Calculated properties

Q: What does DFT (r2SCAN) give for Pb1 Pd1 Y1 (space group P-62m, No. 189)?
A: The mean Bader charge (Y) is 1.69 e, the mean Bader charge (Pd) is -1.21 e and the mean Bader charge (Pb) is -0.48 e.

Task: estimate the r2SCAN+rVV10 result for Au2 I4 Zn1 (space group I-42m, No. 121).
Answer: mean Bader charge (Zn) 0.80 e, mean Bader charge (Au) 0.01 e and mean Bader charge (I) -0.21 e